First-principles data

Co4YB4 in P42/n by r2SCAN meta-GGA -> conventional cell volume (Z = 2) 180.2 Å³
InLa3Mg2 in Cmmm by optB88-vdW -> unit-cell volume 368.0 Å³, number of atoms in the cell 12
Ir8Sc7K15O30 in C2/m by HSE06 hybrid DFT -> unit cell volume 1584 Å³, number of formula units Z 2, volume per atom 13.20 Å³
NiPt6W in P4/mmm by EAM (force field) -> conventional cell volume (Z = 1) 118.8 Å³, volume per atom 14.85 Å³
BiYK2S4 in P2/m by AM05 -> unit cell volume (Z = 1) 212.1 Å³
Zn2Ge in Fm-3m by r²SCAN+D3(BJ) -> cell volume V 208.3 Å³, number of formula units Z 4
TiCo8 in I4/mmm by DFT (PBEsol) -> unit-cell volume 194.2 Å³, number of formula units Z 2
TbCo3Ni2Ge in P63/mmc by DFT (PBE) -> unit-cell volume 377.4 Å³, number of formula units Z 4
SnOs2Zr3YBaS in P4/nmm by r2SCAN meta-GGA -> unit cell volume 436.3 Å³, number of atoms in the cell 18, volume per atom 24.24 Å³
ZnSrF4 in I41/a by MACE-MPA-0 (machine-learned potential) -> unit cell volume (24 atoms) 366.8 Å³
Pt12Fe3Mo in P4/mmm by r2SCAN meta-GGA -> cell volume V 237.0 Å³, number of formula units Z 1
GaSc2N3 in Immm by DFT-LDA -> unit cell volume 124.9 Å³, number of formula units Z 2
BeMg2TeSe2 in P3m1 by r²SCAN+rVV10 -> conventional cell volume 149.7 Å³, number of atoms in the cell 6
Fe2Se3O12 in P21/c by r²SCAN+rVV10 (remark: not the ground state) -> cell volume V (68 atoms) 898.5 Å³
CaBa2SeO6 in Fm-3m by MACE-MPA-0+D3(BJ) (machine-learned potential) -> cell volume V 559.7 Å³, number of formula units Z 4
Na2LaBiS4 in I-4m2 by rev-vdW-DF2 -> conventional cell volume 385.9 Å³, number of atoms in the cell 16